orthorhombic CePtH5 (Imm2) | r2SCAN | electron occupation of the 1s subshell per hydrogen atom 1.1 | hydrogen 1s band centre (filled states only, valence band top at zero) -5.63 eV
tetragonal BaCaF2Br2 (P4mm) | r2SCAN | ρ_calc 4.622 g/cc | average distance from each atom to its closest neighbor 2.733 angstrom | lattice constant a 4.237 angstrom | lattice constant c 7.509 angstrom | mean distance d_avg of the 4 nearest atoms from the Ca site 2.423 angstrom